Simulation summary

[r²SCAN] Ga3RhY2 [P63/mmc]: energy above the convex hull = 65 meV atom⁻¹, energy of cohesion = 4.50 eV atom⁻¹, density of states at the Fermi energy = 0.47 per eV per atom, bare linear specific-heat coefficient γb = 6.60 mJ/(mol K²), density = 7.26 g/cm^3
[r²SCAN] Ag2Mg3La2 [C2/m]: energy above the convex hull = 10 meV atom⁻¹, energy of cohesion = 2.92 eV atom⁻¹, density of states at the Fermi energy = 0.64 per eV per atom, bare linear specific-heat coefficient γb = 10.64 mJ/(mol K²), density = 5.22 g/cm^3
[r²SCAN] Al4Pd4Ba3 [Immm]: energy above the convex hull = 94 meV atom⁻¹, energy of cohesion = 3.95 eV atom⁻¹, density of states at the Fermi energy = 0.34 per eV per atom, bare linear specific-heat coefficient γb = 8.8 mJ/(mol K²), density = 6.28 g/cm^3
[r²SCAN] MoV2Zr [Immm]: energy above the convex hull = 171 meV atom⁻¹, energy of cohesion = 5.08 eV atom⁻¹, density of states at the Fermi energy = 1.04 per eV per atom, bare linear specific-heat coefficient γb = 9.80 mJ/(mol K²), density = 7.18 g/cm^3
[r²SCAN] Zn2PdBa [Cmcm]: energy above the convex hull = 0.0 meV atom⁻¹, energy of cohesion = 2.74 eV atom⁻¹, density of states at the Fermi energy = 0.45 per eV per atom, bare linear specific-heat coefficient γb = 4.24 mJ/(mol K²), density = 6.63 g/cm^3
[r²SCAN] Zn3Mn2V4C3 [C2/c]: energy above the convex hull = 120 meV atom⁻¹, energy of cohesion = 4.68 eV atom⁻¹, density of states at the Fermi energy = 0.52 per eV per atom, bare linear specific-heat coefficient γb = 14.8 mJ/(mol K²), density = 6.45 g/cm^3
[r²SCAN] ZnFeZr6 [I4/mmm]: energy above the convex hull = 66 meV atom⁻¹, energy of cohesion = 5.09 eV atom⁻¹, density of states at the Fermi energy = 0.76 per eV per atom, bare linear specific-heat coefficient γb = 14.40 mJ/(mol K²), density = 6.79 g/cm^3
[r²SCAN] Zn2Pt8Cr [C2/m]: energy above the convex hull = 51 meV atom⁻¹, energy of cohesion = 5.05 eV atom⁻¹, density of states at the Fermi energy = 0.79 per eV per atom, bare linear specific-heat coefficient γb = 20.6 mJ/(mol K²), density = 17.75 g/cm^3, formation energy with SOC = -0.316 eV atom⁻¹
[r²SCAN] Ca3LaS4 [Cmmm]: energy above the convex hull = 48 meV atom⁻¹, energy of cohesion = 5.16 eV atom⁻¹, density of states at the Fermi energy = 0.25 per eV per atom, bare linear specific-heat coefficient γb = 4.64 mJ/(mol K²), density = 3.39 g/cm^3
[r²SCAN] Al4Zn5Ag [C2/m]: energy above the convex hull = 46 meV atom⁻¹, energy of cohesion = 2.43 eV atom⁻¹, density of states at the Fermi energy = 0.29 per eV per atom, bare linear specific-heat coefficient γb = 6.7 mJ/(mol K²), density = 5.85 g/cm^3
[r²SCAN] Ga3ZnPd4Ba2 [P-4m2]: energy above the convex hull = 29 meV atom⁻¹, energy of cohesion = 3.72 eV atom⁻¹, density of states at the Fermi energy = 0.50 per eV per atom, bare linear specific-heat coefficient γb = 11.9 mJ/(mol K²), density = 7.64 g/cm^3
[r²SCAN+U] Nb2Ti2BaO6 [P4/mmm]: energy above the convex hull = 41 meV atom⁻¹, density of states at the Fermi energy = 0.16 per eV per atom, bare linear specific-heat coefficient γb = 4.1 mJ/(mol K²), density = 6.18 g/cm^3